Simulation summary

cubic Mn3Ru in No. 225 / r2SCAN+DMFT at 600 K with a fixed double counting, paramagnetic, with an assumed rate for phonons / paramagnetic-state thermoelectric power at 600 K from dynamical mean-field theory: -5 μV K⁻¹